Fe6CoMn2Ni3 [#99]; PBEsol+DMFT; largest persistent d-electron local moment in the paramagnet: 2.073 Bohr magnetons; maximum instantaneous local moment of a d shell: 2.510 Bohr magnetons
Na3CrO4 [#121], (100) face, film thickness 12.5 Å; PBEsol+DMFT; largest persistent d-electron local moment in the paramagnet: 1.762 Bohr magnetons; maximum instantaneous local moment of a d shell: 2.209 Bohr magnetons